Calculated properties

Calculations on In5NiMn4 (P4/mmm) with r2SCAN meta-GGA yield a unit cell volume (Z = 1) of 178.9 Å³.
With DFT (PBE), we obtain for MoCoBa2O6 (Fm-3m) a unit cell volume of 533.7 Å³ and a number of atoms in the cell of 40.
With DFT (PBEsol), we obtain for B2 ScAg (Pm-3m) a unit cell volume (Z = 1) of 38.72 Å³ and a volume per atom of 19.36 Å³.
Calculations on GaTi4N2S (P-6m2) with r2SCAN meta-GGA yield a unit cell volume of 100.3 Å³, a number of formula units Z of 1 and a volume per atom of 12.54 Å³.
Calculations on AlTi4N2 (Cmcm) with r2SCAN meta-GGA yield a unit cell volume of 350.3 Å³ and a number of atoms in the cell of 28.
Calculations on TbScO3 (terbium scandate) (Pnma) with rev-vdW-DF2 yield a unit cell volume of 246.6 Å³ and a number of formula units Z of 4.
With optB88-vdW, we obtain for InRb2SbTe4 (P2/m) a unit cell volume (Z = 1) of 299.9 Å³.
Calculations on Mo3WN4 (P3m1) with HISS+SOC (remark: doubtful: the cell isn't fully relaxed) yield a unit cell volume of 91.34 Å³ and a number of formula units Z of 1.
Calculations on InCu2Te3 (Cc) with r²SCAN+rVV10 yield a unit cell volume (24 atoms) of 668.2 Å³.
Calculations on Cs2NaAuCl6 (I4/mmm) with PBE+D3(BJ) yield a unit cell volume of 614.5 Å³ and a number of formula units Z of 2.
Calculations on L12 Pt3Fe (Pm-3m) with PET-OMat-S (machine-learned potential) (remark: not the ground state) yield a unit cell volume of 59.62 Å³ and a number of formula units Z of 1.
Calculations on PbAg2PI (P3m1) with DFT-LDA yield a unit cell volume (5 atoms) of 123.6 Å³.